Simulation summary

Al2Ga2NAs3 (Pmm2) was studied in optB88-vdW, where its cell volume V equals 162.1 Å³ and its number of atoms in the cell equals 8.
Within PBEsol+D3(BJ), Ba2CdIn2O6 (C2/m) is found to have a cell volume V of 368.0 Å³, a number of atoms in the cell of 22 and a volume per atom of 16.73 Å³.
SnPtSe4 (P-3m1) was studied in r2SCAN+rVV10, where its cell volume V (6 atoms) equals 142.7 Å³.
LiZrPtGa (F-43m) was studied in hybrid DFT (HSE06), where its cell volume V (Z = 4) equals 249.6 Å³.
LaAg3Ga (Cm) was studied in PET-OMat-S (machine-learned potential), where its cell volume V equals 218.3 Å³ and its number of atoms in the cell equals 10.
Within DFT (PBEsol), beta-Si3N4 is found to have a cell volume V of 146.7 Å³ and a number of atoms in the cell of 14.
Within DFT (PBEsol), BaSr2SnN (P4/mmm) is found to have a cell volume V (Z = 1) of 145.2 Å³ and a volume per atom of 29.03 Å³.
Within r2SCAN+rVV10, Si3As2Se3 (P-1) is found to have a cell volume V of 802.6 Å³ and a number of formula units Z of 4.